Simulation summary

Crystal  Symmetry  Method  Result
tetragonal MgGeSi2As4  I-4  LDA  unit-cell volume (Z = 2) 361.0 Å³
In2Al5P3Bi4  R3m  PET-OMat-S (machine-learned potential)  volume of the unit cell (hexagonal axes) 1229 Å³; number of formula units Z 3; volume per atom 29.25 Å³
triclinic Cd6Hg2MgZnSe10  P1  r2SCAN  cell volume V 560.7 Å³; number of formula units Z 1
orthorhombic MnFeCo2Ni8  Fmm2  BEEF-vdW  unit-cell volume (48 atoms) 542.3 Å³
trigonal Zr3TiBi4  P3m1  rSCAN  conventional cell volume 208.0 Å³; number of formula units Z 1
tetragonal CsLiCdF4  P4/mmm  PBE  cell volume V (Z = 1) 146.3 Å³
monoclinic SbTeSe4  C2/c  r2SCAN+D3(BJ)  cell volume V (Z = 8) 1288 Å³
K2H2Te  C2/c  r2SCAN  unit cell volume (20 atoms) 550.2 Å³
1T-tin diselenide  P-3m1  r2SCAN+D3(BJ)  cell volume V (Z = 1) 78.61 Å³; volume per atom 26.20 Å³
Tl2HfCl2F4  I4/mmm  r2SCAN+rVV10  cell volume 373.0 Å³; number of formula units Z 2
hexagonal Li3Ru  P63/mmc  SOGGA  cell volume V (8 atoms) 105.1 Å³
monoclinic FeSiB  C2/m  r2SCAN  unit cell volume (Z = 4) 119.9 Å³